Calculations on YB3O6 (space group P-6m2, #187) with r2SCAN meta-GGA yield a cell volume (Z = 1) of 158.4 Å³ and a volume per atom of 15.84 Å³.